Simulation summary

* Ga3AlAsSbP2 (space group Pmm2): HSE06 mean P–neighbor distance (4 nearest neighbors) 2.408 Å